First-principles data

tetragonal CrBaS₂ (P4/nmm); r2SCAN; density: 4.32 g/cm^3; energy relative to competing phases: 14 meV/atom; cohesive energy: 4.52 eV per atom; D(EF): 0.09 per eV per atom
cubic HgY₂S₄ (Fd3̄m); r2SCAN; density: 4.70 g/cm^3; energy relative to competing phases: 16 meV/atom; cohesive energy: 4.70 eV per atom
orthorhombic Li₃O₃N (Amm2); r2SCAN; density: 2.14 g/cm^3; energy relative to competing phases: 192 meV/atom; cohesive energy: 3.85 eV per atom
monoclinic SnGe₂As₃ (Cm); optB86b-vdW; density: 5.36 g/cm^3; D(EF): 0.01 per eV per atom
hexagonal AlMnB₄ (P6/mmm); r2SCAN; density: 4.13 g/cm^3; cohesive energy: 5.45 eV per atom; D(EF): 0.192 per eV per atom
BaPd3H6 (P6/mmm); r2SCAN; density: 5.79 g/cm^3; energy relative to competing phases: 37 meV/atom; cohesive energy: 3.12 eV per atom; D(EF): 0.03 per eV per atom
cubic CdSr (Pm3̄m); r2SCAN; density: 5.03 g/cm^3; energy relative to competing phases: -28 meV/atom; cohesive energy: 1.77 eV per atom; D(EF): 0.69 per eV per atom
tetragonal Ag₂BaSb₂ (I4/mmm); r2SCAN; density: 7.22 g/cm^3; energy relative to competing phases: -20 meV/atom; cohesive energy: 3.15 eV per atom; D(EF): 0.22 per eV per atom
zircon-type ScAsO4 (I41/amd); r2SCAN; density: 4.41 g/cm^3; cohesive energy: 5.51 eV per atom
triclinic CrVO₇As (P1); r2SCAN; density: 3.93 g/cm^3; energy relative to competing phases: 53 meV/atom; cohesive energy: 5.00 eV per atom
CrMoO3 (R3c); r2SCAN; density: 6.14 g/cm^3; energy relative to competing phases: 133 meV/atom; cohesive energy: 5.56 eV per atom
CoFe4AlO8 (P-1); r²SCAN+U; density: 5.01 g/cm^3; energy relative to competing phases: 21 meV/atom
hexagonal NbLiB₄ (P6/mmm); r2SCAN; density: 4.26 g/cm^3; energy relative to competing phases: 34 meV/atom; D(EF): 0.09 per eV per atom
tetragonal Zr₂P₂SeS (P4mm); r2SCAN; density: 5.15 g/cm^3; cohesive energy: 5.28 eV per atom; D(EF): 0.22 per eV per atom
beta-LiVO₅As; r²SCAN+U; density: 3.89 g/cm^3; energy relative to competing phases: -28 meV/atom
orthorhombic Mn₃LiO₃F (Amm2); r²SCAN+U; density: 3.86 g/cm^3
tetragonal ZnCuS₂ (I4̄2d); r2SCAN; density: 4.36 g/cm^3; energy relative to competing phases: 66 meV/atom; cohesive energy: 3.39 eV per atom; D(EF): 0.75 per eV per atom
Mn2Se3 (P63/mmc); r2SCAN; density: 5.32 g/cm^3; energy relative to competing phases: 61 meV/atom; cohesive energy: 3.53 eV per atom
monoclinic Ra₃N₆C₂ (C2/m); r2SCAN; density: 5.68 g/cm^3; energy relative to competing phases: 0 meV/atom; cohesive energy: 5.16 eV per atom
hexagonal Tl₂O (P6₃mc); r²SCAN+rVV10; density: 10.41 g/cm^3; cohesive energy: 3.20 eV per atom [lab value: Tl2O (R-3m): cohesive energy = 2.69 eV per atom (heats of formation); Tl2O (rhombohedral, R-3m): density = 10.36 g/cm³]
rhombohedral Pd₂RhMn₅ (R3̄m); r2SCAN; density: 8.31 g/cm^3; cohesive energy: 4.06 eV per atom; D(EF): 0.59 per eV per atom
Ag (Fm-3m); PBEsol; density: 10.73 g/cm^3; ⟨dNN⟩: 2.868 Å; unit cell dimension a: 4.056 Å; average distance from the Ag site to its 12 nearest neighbors: 2.868 Å [lab value: density = 10490 kg/m³ (>99% pure), a = 4.08 Å]
monoclinic K₃RbCl₅ (C2/m); r2SCAN; density: 1.92 g/cm^3; energy relative to competing phases: 31 meV/atom; cohesive energy: 3.07 eV per atom
tetragonal TiOF (P4/mmm); r2SCAN; density: 4.27 g/cm^3; energy relative to competing phases: -6 meV/atom; D(EF): 0.41 per eV per atom [lab value: TiOF (rutile, P42/mnm): density = 4.22 g/cm³ (X-ray density, X-ray cell)]
AgZnPS4 (I-4); PBEsol; density: 3.691 g/cm^3; ⟨dNN⟩: 2.158 Å; unit cell dimension a: 5.672 Å; c lattice constant: 9.298 Å; average distance from the Ag site to its 4 nearest neighbors: 2.481 Å [lab value: AgZnPS4 (orthorhombic, Pna21): density = 3.829 g/cm³ (calculated from X-ray cell)]
tetragonal Rh₄NaCsAs₄ (P4/mmm); r2SCAN; density: 6.67 g/cm^3; energy relative to competing phases: -1 meV/atom; cohesive energy: 4.17 eV per atom; D(EF): 0.29 per eV per atom
Ti2N2S (P63/mmc); r2SCAN; density: 4.30 g/cm^3; cohesive energy: 5.99 eV per atom
LiMnAs (R-3m); r2SCAN; density: 4.14 g/cm^3; energy relative to competing phases: 26 meV/atom; cohesive energy: 3.25 eV per atom [lab value: LiMnAs (LiMnP type, P4/nmm): density = 4.02 g/cm³ (measured density)]
monoclinic Al₂Ba₃P₄ (C2/c); r²SCAN+rVV10; density: 3.94 g/cm^3; energy relative to competing phases: 12 meV/atom; cohesive energy: 4.33 eV per atom [lab value: Al2Ba3P4 (orthorhombic): density = 4.042 g/cm³ (200 K, X-ray density)]
monoclinic IrNiBa₂O₆ (C2/m); PBE; density: 7.50 g/cm^3; energy relative to competing phases: 25 meV/atom; cohesive energy: 5.09 eV per atom; D(EF): 0.20 per eV per atom
trigonal Cu₂Mg₂Sr₃P₄ (P3̄m1); r2SCAN; density: 3.90 g/cm^3; energy relative to competing phases: 11 meV/atom; cohesive energy: 3.78 eV per atom
CsSH (I4/m); r2SCAN; density: 3.50 g/cm^3; energy relative to competing phases: -183 meV/atom; cohesive energy: 2.93 eV per atom